Computed values

## ScLaO3 (R-3c, rhombohedral)
HSE06 results
unit-cell volume (hexagonal axes, 30 atoms): 398.4 Å³

## LiTeF6 (Fm-3m)
PBEsol results
unit-cell volume: 511.6 Å³
number of atoms in the cell: 32

## Rh3NaB2 (P6/mmm, hexagonal)
r2SCAN results
unit-cell volume: 76.44 Å³
number of atoms in the cell: 6

## D022 VNi3 (I4/mmm)
r2SCAN-L results
unit-cell volume: 88.38 Å³
number of formula units Z: 2